First-principles data

Q: What does HSE give for a Mo-on-Ta substitution in B-tantalum pentoxide?
A: The (3−/2−) defect level above the top of the valence band is 4.65 eV and the (3−/2−) defect level below the bottom of the conduction band is 0.06 eV.

Task: estimate the PBE0 result for the Ge–Si complex (Ge_Zr–Si_Zr) in monoclinic zirconia (remark: a level of Ge_Zr–Si_Zr may be missing).
Answer: (0/+) defect level above the top of the valence band 1.22 eV and (2−/0) defect level above the top of the valence band 4.02 eV

Q: What does r2SCAN with HSE06 band edges give for a vacant Co site in half-Heusler HfCoSb [F-43m]?
A: The (0/+) defect level above the top of the valence band is 1.44 eV and the (0/+) defect level below the bottom of the conduction band is 0.03 eV.

Task: estimate the HSE result for La on Sr's site in SrIn2O4 [Pnma] (remark: further charges may be stable).
Answer: (0/+) defect level above the top of the valence band 3.46 eV and (0/+) defect level below the bottom of the conduction band 0.02 eV

Task: estimate the r²SCAN result for the S–S complex (S_N–S_N) in cubic BN (boron nitride) [F-43m].
Answer: (0/2+) defect level above the top of the valence band 4.54 eV

Task: estimate the r2SCAN+rVV10 with HSE06 band edges result for a C-on-As substitution in monoclinic K3BAs2 [C2/c] (remark: further charges may be stable).
Answer: (−/0) defect level above the top of the valence band 1.35 eV and (−/0) defect level below the bottom of the conduction band 0.75 eV

Q: What does r2SCAN with HSE06 band edges give for an Y-on-Ca substitution in monoclinic CaLaGa3S7 [P2_1]?
A: The (−/+) defect level above the top of the valence band is 2.72 eV and the (−/+) defect level below the bottom of the conduction band is 0.61 eV.

Task: estimate the r2SCAN with HSE06 band edges result for Ta on the Li site in triclinic Li8Ta2O9 [P-1] (crystallographic site 2i, (x, y, z) = (0.29, 0.63, 0.05)) (remark: further charges may be stable).
Answer: (−/0) defect level above the top of the valence band 5.28 eV and (2−/−) defect level above the top of the valence band 5.36 eV